{"compound": "B3 Ca4 O10 Y1", "space_group": "Cm, monoclinic", "system": "element: O, site: O2", "method": "BSE on r²SCAN", "BSE core-exciton binding energy of the first O K-edge peak [eV]": 1.3, "X-ray linear dichroism (XLD) at the oxygen K edge [Mb]": 3.97}